Calculated properties

Task: estimate the r2SCAN with independent particles and HSE06's gap result for ZnCuRb2SiAs3 in Pm.
Answer: spread of the absorption onset energy E_onset between polarisations 0.98 eV, electronic contribution to the relative permittivity at the independent-particle level 7.90, theoretical maximum solar cell efficiency for a film 500 nm thick 19.9 % and absorption coefficient at 589 nm 22.03 per μm